DFT results

Crystal & Symmetry & Theory & Result & lab value \\
\hline
SrAg$_9$Zn$_2$ & I4$_1$/amd & r²SCAN & E$_{form}$ -0.11 eV/atom & - \\
RbCuNpSe$_3$ & Cmcm & r²SCAN+rVV10 & calculated minimum vertical gap between the valence and conduction bands 0.96 eV; calculated band gap including spin-orbit coupling 0.88 eV & - \\
Ta$_4$C$_3$ & R3m & the Boltzmann equation for a metal (on r²SCAN's electron-phonon coupling, with PBEsol's spin-orbit correction) & r2SCAN electron mean free path at room temperature, including any spin-orbit correction 8.1 nm; phonon-limited electrical resistivity at room temperature 64.18 micro-ohm cm; r2SCAN resistivity of a square wire of width 8 nm at room temperature, including any spin-orbit correction 104.5 micro-ohm cm; r2SCAN Drude scattering time τ of electrons at room temperature, including any SOC correction 22.6 fs; maximum-to-minimum directional resistivity ratio from r2SCAN with any spin-orbit coupling correction 1.43; minimum over directions of the phonon-limited resistivity ρ at room temperature (r2SCAN, with SOC correction if any) 57.69 micro-ohm cm & TaC0.75 (alloy, γ, Fm-3m): resistivity = 110.8 μΩ cm \\
zinc monoxide (ZnO) & Pm$\bar{3}$m & PBEsol+U & DOS within ~0.2 eV of E$_F$ 0.270 states/eV per atom; avg. Fermi velocity v$_F$ 1.481 10⁵ m/s & - \\